Computed values

At the r²SCAN level, La4Rh2Au (I-42d) shows a mean Bader basin volume (La) of 24.0 Å³, a mean Bader basin volume (Rh) of 30.8 Å³ and a mean Bader basin volume (Au) of 33.0 Å³.
At the r2SCAN+rVV10 level, K3TlU2Se6 (No. 12) shows a mean Bader basin volume (K) of 22.0 Å³, a mean Bader basin volume (Tl) of 31.2 Å³, a mean Bader basin volume (U) of 21.6 Å³ and a mean Bader basin volume (Se) of 38.2 Å³.
According to r²SCAN, Y2Ag3Sn (Fmmm) has a mean Bader basin volume (Y) of 16.9 Å³, a mean Bader basin volume (Ag) of 24.7 Å³ and a mean Bader basin volume (Sn) of 29.6 Å³.
At the r²SCAN level, SrCoZn3 (No. 221) shows a mean Bader basin volume (Sr) of 19.6 Å³, a mean Bader basin volume (Co) of 16.2 Å³ and a mean Bader basin volume (Zn) of 21.2 Å³.
At the r²SCAN level, MgNi2Zn2 (No. 127) shows a mean Bader basin volume (Mg) of 6.1 Å³, a mean Bader basin volume (Ni) of 16.2 Å³ and a mean Bader basin volume (Zn) of 13.7 Å³.
At the r²SCAN level, SrTiIr2Al (No. 119) shows a mean Bader basin volume (Sr) of 17.3 Å³, a mean Bader basin volume (Ti) of 10.9 Å³, a mean Bader basin volume (Ir) of 30.9 Å³ and a mean Bader basin volume (Al) of 7.2 Å³.
According to r²SCAN, V2MoSn (No. 123) has a mean Bader basin volume (V) of 11.8 Å³, a mean Bader basin volume (Mo) of 18.0 Å³ and a mean Bader basin volume (Sn) of 21.4 Å³.
At the r²SCAN level, Sc2Ti2O7 (No. 12) shows a mean Bader basin volume (Sc) of 8.8 Å³, a mean Bader basin volume (Ti) of 7.6 Å³ and a mean Bader basin volume (O) of 15.9 Å³.
According to r²SCAN, Ti3NbIn (Cmcm) has a mean Bader basin volume (Ti) of 14.1 Å³, a mean Bader basin volume (Nb) of 23.0 Å³ and a mean Bader basin volume (In) of 26.7 Å³.
According to r²SCAN, palmierite-type Ba3Nb2O8 (R-3m) has a mean Bader basin volume (Ba) of 23.9 Å³, a mean Bader basin volume (Nb) of 11.3 Å³ and a mean Bader basin volume (O) of 16.5 Å³.
At the r²SCAN level, MgTaN2 (No. 141) shows a mean Bader basin volume (Mg) of 4.3 Å³, a mean Bader basin volume (Ta) of 10.5 Å³ and a mean Bader basin volume (N) of 12.9 Å³.
At the r²SCAN level, LaScRuSi2 (No. 119) shows a mean Bader basin volume (La) of 21.4 Å³, a mean Bader basin volume (Sc) of 10.8 Å³, a mean Bader basin volume (Ru) of 23.2 Å³ and a mean Bader basin volume (Si) of 21.1 Å³.
At the r²SCAN level, W2CoRh (No. 123) shows a mean Bader basin volume (W) of 14.4 Å³, a mean Bader basin volume (Co) of 11.8 Å³ and a mean Bader basin volume (Rh) of 15.2 Å³.
According to r²SCAN, Ca2Pt6Si3 (P-62m) has a mean Bader basin volume (Ca) of 12.3 Å³, a mean Bader basin volume (Pt) of 22.7 Å³ and a mean Bader basin volume (Si) of 10.7 Å³.
At the r²SCAN level, Ni2B (No. 225) shows a mean Bader basin volume (Ni) of 10.2 Å³ and a mean Bader basin volume (B) of 7.5 Å³.
At the r²SCAN level, Ca2YbRuO6 (P21/c) shows a mean Bader basin volume (Ca) of 11.7 Å³, a mean Bader basin volume (Yb) of 11.8 Å³, a mean Bader basin volume (Ru) of 9.7 Å³ and a mean Bader basin volume (O) of 13.3 Å³.
At the r²SCAN level, AgRhSnS3 (No. 63) shows a mean Bader basin volume (Ag) of 24.2 Å³, a mean Bader basin volume (Rh) of 14.2 Å³, a mean Bader basin volume (Sn) of 21.0 Å³ and a mean Bader basin volume (S) of 22.0 Å³.
At the r²SCAN level, HoTiGe (P4/nmm) shows a mean Bader basin volume (Ho) of 18.2 Å³, a mean Bader basin volume (Ti) of 14.3 Å³ and a mean Bader basin volume (Ge) of 29.5 Å³.
According to r²SCAN, NbCuZnAl (No. 47) has a mean Bader basin volume (Nb) of 16.7 Å³, a mean Bader basin volume (Cu) of 15.2 Å³, a mean Bader basin volume (Zn) of 14.8 Å³ and a mean Bader basin volume (Al) of 11.6 Å³.
According to r²SCAN, Rh5PdIn6 (Cmmm) has a mean Bader basin volume (Rh) of 18.2 Å³, a mean Bader basin volume (Pd) of 17.6 Å³ and a mean Bader basin volume (In) of 15.1 Å³.
At the r2SCAN+rVV10 level, Cs2Sc2USe6 (C2/m) shows a mean Bader basin volume (Cs) of 37.7 Å³, a mean Bader basin volume (Sc) of 10.9 Å³, a mean Bader basin volume (U) of 20.6 Å³ and a mean Bader basin volume (Se) of 36.6 Å³.
At the r²SCAN level, ordered ScTe0.5S0.5 (No. 160) shows a mean Bader basin volume (Sc) of 11.9 Å³, a mean Bader basin volume (Te) of 34.7 Å³ and a mean Bader basin volume (S) of 26.0 Å³.
At the r²SCAN level, HfMnRu2 (No. 123) shows a mean Bader basin volume (Hf) of 12.0 Å³, a mean Bader basin volume (Mn) of 11.3 Å³ and a mean Bader basin volume (Ru) of 18.8 Å³.
According to r2SCAN+rVV10, C8H24FeGe4N2S10 (I-4) has a mean Bader basin volume (N) of 7.2 Å³, a mean Bader basin volume (H) of 5.9 Å³, a mean Bader basin volume (Fe) of 13.7 Å³, a mean Bader basin volume (Ge) of 13.1 Å³, a mean Bader basin volume (C) of 8.8 Å³ and a mean Bader basin volume (S) of 32.9 Å³.
At the r²SCAN level, Au8Zn2Sn (C2/m) shows a mean Bader basin volume (Au) of 19.6 Å³, a mean Bader basin volume (Zn) of 11.1 Å³ and a mean Bader basin volume (Sn) of 20.6 Å³.
At the r²SCAN level, MgSc6S8 (No. 225) shows a mean Bader basin volume (Mg) of 5.4 Å³, a mean Bader basin volume (Sc) of 10.5 Å³ and a mean Bader basin volume (S) of 26.5 Å³.
According to r²SCAN, K4CaUSi4O14 (No. 118) has a mean Bader basin volume (K) of 20.7 Å³, a mean Bader basin volume (Ca) of 11.8 Å³, a mean Bader basin volume (U) of 14.4 Å³, a mean Bader basin volume (Si) of 2.8 Å³ and a mean Bader basin volume (O) of 17.7 Å³.
According to r²SCAN, LiCaTa2O6F (Imma) has a mean Bader basin volume (Li) of 4.2 Å³, a mean Bader basin volume (Ca) of 12.2 Å³, a mean Bader basin volume (Ta) of 8.8 Å³, a mean Bader basin volume (O) of 14.5 Å³ and a mean Bader basin volume (F) of 17.8 Å³.
At the r2SCAN+U level, Mn2CrF6 (No. 136) shows a mean Bader basin volume (Mn) of 10.2 Å³, a mean Bader basin volume (Cr) of 10.6 Å³ and a mean Bader basin volume (F) of 14.3 Å³.
At the r2SCAN+rVV10 level, UC10O2N2H10Cl4 (No. 2) shows a mean Bader basin volume (N) of 13.9 Å³, a mean Bader basin volume (H) of 4.7 Å³, a mean Bader basin volume (U) of 16.1 Å³, a mean Bader basin volume (C) of 10.5 Å³, a mean Bader basin volume (O) of 17.4 Å³ and a mean Bader basin volume (Cl) of 33.1 Å³.
At the r²SCAN level, TaV2Ge6 (C222) shows a mean Bader basin volume (Ta) of 14.6 Å³, a mean Bader basin volume (V) of 10.8 Å³ and a mean Bader basin volume (Ge) of 16.5 Å³.
At the r²SCAN level, YHf2Pd9 (No. 123) shows a mean Bader basin volume (Y) of 13.1 Å³, a mean Bader basin volume (Hf) of 12.5 Å³ and a mean Bader basin volume (Pd) of 17.4 Å³.